Task: estimate the r²SCAN result for orthorhombic CsSnBi [#20].
Answer: net magnetic moment 0.00 μB per formula unit

Q: What does HSE give for monoclinic Mn2Pd3Ag6 [#12] (remark: another spin order may be lower)?
A: The magnetic moment per formula unit is 9.41 μB.